| Formula | Space group | Method | Mean interband ε2 from 800 to 2500 nm |
|---|---|---|---|
| SmZn5 | P6/mmm, No. 191 | r²SCAN | 26 |
| Ca2LaMg2In2 | R-3m, No. 166 | r²SCAN | 28 |
| SrRh6Sn6 | Immm, No. 71 | r²SCAN | 21 |
| SrLaPt2 | P4/mmm, No. 123 | r²SCAN | 12 |
| ScGaAl2 | P4/mmm | r²SCAN | 13 |
| Sc5MoRu6 | Immm | r²SCAN | 21 |
| Ti4C2SeS | P-6m2, No. 187 | r²SCAN | 36 |
| Ba2PdCuSn4 | Amm2, No. 38 | r²SCAN | 24 |
| CeRh2Sn | Amm2, No. 38 | r²SCAN | 31 |
| Hf2MoAg | P4/mmm, No. 123 | r²SCAN | 28 |
| MgZr2Ge2 | P4/mbm, No. 127 | r²SCAN | 30 |
| LaCoB | P4/nmm, No. 129 | r2SCAN+rVV10 | 29 |
| Y3PdAg2In3 | P-62m | r²SCAN | 29 |
| La2Pt3ZnSi4 | P-4m2 | r²SCAN | 24 |
| Ti2Co2Ga | P4/mbm, No. 127 | r²SCAN | 38 |
| Hf3ZnN | C2/m, No. 12 | r²SCAN | 31 |